{"formula": "Tm2Sn2O7", "sg": "Fd-3m", "xc": "HSE06", "BTE-calculated κ_latt in the direction of easiest heat flow at 300 K (DFT-HSE06) [W/(m·K)]": 2.32}
{"formula": "monoclinic Lu7BiMo4O24", "sg": "P2", "case": "temperature: 300", "xc": "HSE06", "BTE-calculated κ_latt in the direction of easiest heat flow at 300 K (DFT-HSE06) [W/(m·K)]": 1.48, "isotopically pure mean κL at 300 K (HSE06, BTE) [W/(m·K)]": 1.39, "relative weight of the four-phonon channel in the scattering of phonons that carry heat, from HSE06-based Boltzmann transport at 300 K [%]": 14.2, "Λ50 at 300 K (phonon BTE, HSE06) [nm]": 7.0, "lattice thermal conductivity along the a axis at 300 K from the Boltzmann transport equation with HSE06 [W/(m·K)]": 1.35, "κL along b at 300 K (BTE, HSE06) [W/(m·K)]": 1.47}